{"formula": "tetragonal Zn5InGe", "sg": "#123", "xc": "WC", "DOS near E_F (about ±0.2 eV) [states/eV per atom]": 0.313}
{"formula": "hexagonal WS2(0001)/6H SiC(0001)B interface", "xc": "r2SCAN+rVV10", "interface separation energy [J m-2]": 0.642, "shortest film–substrate distance [Å]": 2.30, "interfacial dipole energy [eV]": -0.342}
{"formula": "rhombohedral ZnInGaO4", "sg": "#160", "case": "free carriers (electrons)", "xc": "HSE06 + SOC", "Seebeck coefficient α for a doping density of 1e+18/cm³ at 600 K [μV K⁻¹]": -405, "Seebeck coefficient α for a doping density of 1e+19/cm³ at 600 K [μV K⁻¹]": -215, "Seebeck coefficient α for a doping density of 1e+20/cm³ at 600 K [μV K⁻¹]": -71}
{"formula": "tetragonal Ta4Ir5Sb5", "sg": "#82", "case": "free carriers (electrons)", "xc": "HSE06 + SOC", "Seebeck coefficient α for a doping density of 1e+18/cm³ at 600 K [μV K⁻¹]": -606, "Seebeck coefficient α for a doping density of 1e+19/cm³ at 600 K [μV K⁻¹]": -408, "Seebeck coefficient α for a doping density of 1e+20/cm³ at 600 K [μV K⁻¹]": -218, "Seebeck coefficient α for a doping density of 1e+21/cm³ at 600 K [μV K⁻¹]": -61}
{"formula": "rhombohedral AuInTe2", "sg": "#160", "xc": "PBEsol", "DOS near E_F (about ±0.2 eV) [states/eV per atom]": 0.236, "avg. Fermi velocity v_F [10⁵ m/s]": 4.516, "Voigt–Reuss–Hill shear modulus [GPa]": 11.98, "isotropic Young's modulus in the Voigt–Reuss–Hill (VRH) scheme [GPa]": 33.22, "C11 [GPa]": 77.28, "C12 [GPa]": 53.03}
{"formula": "ZrTiSbAs", "sg": "P63mc", "xc": "r²SCAN", "mean ε2 over 800–2500 nm (interband only, no Drude term)": 33}
{"formula": "trigonal Sc3Ni8Bi", "sg": "#156", "xc": "r²SCAN", "computed band gap with SOC [eV]": 0.00}
{"formula": "orthorhombic CuMg2InSe4", "sg": "#31", "xc": "MPB, on r2SCAN with the gap of HSE06", "min. pitch of two adjacent waveguides operating at 1310 nm [nm]": 1475}
{"formula": "hexagonal YGaO3", "sg": "P63cm", "xc": "r²SCAN", "number of 2p electrons per oxygen atom in filled states": 4.9, "normalized first moment of the occupied O 2p projected density of states about the VBM [eV]": -1.69}
{"formula": "trigonal PbMg2S3", "sg": "#156", "xc": "r²SCAN", "ΔH_f [eV atom⁻¹]": -1.21}
{"formula": "Mg2Ti3O8", "sg": "P63mc", "case": "interstitial O", "xc": "HSE06", "(3+/+) transition level above the valence band [eV]": 1.28, "(3+/+) transition level below the conduction band [eV]": 3.11, "(+/0) donor level above the valence band [eV]": 1.76, "(+/0) donor level below the conduction band [eV]": 2.64}
{"formula": "Y2IrAl8", "sg": "P4/mmm", "xc": "r²SCAN", "ħω_p (intraband, unscreened) [eV]": 4.69, "minimum unscreened plasma energy over polarizations [eV]": 3.16, "lowest-energy plasmon [eV]": 15.83, "solar absorptance α_s (opaque) [%]": 42, "luminous transmittance T_lum for a 10 nm thin film [%]": 20, "width of the hyperbolic frequency range [eV]": 0.00}